Within r²SCAN, Sn<sub>4</sub>Au<sub>3</sub>AgSr<sub>2</sub> [P-4m2] is found to have an energy above hull of 0.0 meV/atom, a cohesive energy of 3.52 eV/atom, a states at Fermi level of 0.35 per eV per atom, an unenhanced Sommerfeld coefficient of 8.3 mJ/(mol K²), a density of 8.90 g/cm³ and a formation energy with spin-orbit coupling of -0.552 eV/atom.
Pt<sub>2</sub>HfMg [Cmcm] was studied in r²SCAN, where its energy above hull equals 28 meV/atom, its cohesive energy equals 5.90 eV/atom, its states at Fermi level equals 0.49 per eV per atom, its unenhanced Sommerfeld coefficient equals 4.64 mJ/(mol K²), its density equals 14.23 g/cm³ and its formation energy with spin-orbit coupling equals -1.015 eV/atom.